Computed values

Nb₃CN₂ (#38) | optPBE-vdW | cell volume V: 142.8 Å³ | number of formula units Z: 2